r2SCAN run on Mn3ZnCN (P-3m1) finished: electric field gradient Vzz at N = -0.56 ×10²¹ V/m², EFG asymmetry (N) = 0.50, magnitude of e²qQ/h at the N site = 0.279 MHz, highest-frequency N NQR line = 0.244 MHz
PET-OMat-S (machine-learned potential) run on MgHg2ZnTe4 (P3m1), +3.38% shear strain between [11-20] and [0001] finished: frequency of the lowest Γ-point optical mode (negative values denote imaginary frequencies) = 18.03 cm⁻¹
r2SCAN run on Ir₂Cu₂Zn₃ (P-1) finished: CIELAB lightness L* = 79, a* (CIELAB colour) = 0.00, b* value = 0.00, C* = 0.00
r2SCAN run on CsTiF₅ (Immm) finished: energy above the hull (EAH) = 72 meV per atom, E_coh = 4.94 eV/atom, ρ = 2.98 g/cm3